Computed values

Crystal, Space group, System, Theory, Remark, Result
monoclinic LiPaTiO5, C2/c, -, DFT-HSE06, -, calculated minimum direct energy gap 5.15 eV; calculated SOC-corrected band gap 4.85 eV; calculated lowest direct bandgap including spin-orbit interaction 4.85 eV
RhPt2Al2, P-3m1, -, SevenNet-l3i5 (machine-learned potential), -, GH 44.66 GPa; Young's modulus (Voigt–Reuss–Hill average) 124.2 GPa; C11 265.5 GPa; C12 168.7 GPa; C13 136.4 GPa; C33 286.0 GPa
monoclinic HgAsBr, P2_1/m, -, r2SCAN+rVV10, -, 5d-projected electron count per Hg site in the occupied bands 9.9; occupied Hg 5d band center relative to the valence band maximum -6.64 eV; 4s-projected electron count per As site in the occupied bands 1.8; occupied As 4s band center relative to the valence band maximum -10.16 eV; 4p-projected electron count per As site in the occupied bands 3.3; occupied As 4p band center relative to the valence band maximum -2.69 eV
hexagonal Rb3MnH8, P6_3mc, -, r2SCAN with spin–orbit coupling, -, magnetic anisotropy constant K -0.055 MJ/m³; E_MAE -0.065 meV per magnetic atom; spin contribution to the magnetization 0.12 T
tetragonal Ba3PbBr4F4, P4mm, -, r2SCAN+rVV10, -, nearest-neighbour Pb–F distance 2.59 Å; nearest-neighbour Ba–F distance 2.63 Å; nearest-neighbour Pb–Br distance 3.25 Å; nearest-neighbour Br–F distance 3.28 Å; nearest-neighbour Ba–Br distance 3.35 Å
rhombohedral Ti5C4O, R-3m, -, DFT-r2SCAN, -, wavelength at the reflectance minimum 740 nm; reflectivity at the dip wavelength 34 %
trigonal Se(10-10)/rhombohedral InF3(0001) heterojunction, -, -, r2SCAN+rVV10 with HSE06 band edges, -, hole barrier from Se into InF3 5.29 eV; electron barrier from InF3 into Se 0.43 eV
hexagonal YVGe3, P6_3/mmc, -, DFT-r2SCAN, -, ⟨q_Bader⟩(Y) 1.74 e; ⟨q_Bader⟩(V) 0.86 e; ⟨q_Bader⟩(Ge) -0.86 e
tetragonal Cu2ZnGeTe4, I-42m, "Ti_Zn, 1 out of 4", DFT-r2SCAN, -, lattice parameter along the a axis 6.061 Å; c-axis length 11.99 Å; mean dopant-site bond length (CN = 4) 2.659 Å; relative change in volume per atom 1.144 %
trigonal Mg5MnSb4, P3m1, -, DFT-HSE06, -, calculated minimum direct energy gap 0.87 eV; calculated SOC-corrected band gap 0.65 eV
CsRb2TiCl6, Pmmn, -, r2SCAN+U+rVV10, -, Js 0.033 T
film of hexagonal NbN(10-10) on cubic GeTe(100), -, -, r2SCAN+rVV10, this method failed a lab check: work of separation, work of separation W_sep 1.03 J/m²